Calculated properties

- ZrTiN2 (space group C2/m): LDA cell volume V 165.8 Å³, number of atoms in the cell 16
- RbSb2Se4 (space group P-1): r2SCAN+rVV10 cell volume V 418.5 Å³, number of atoms in the cell 14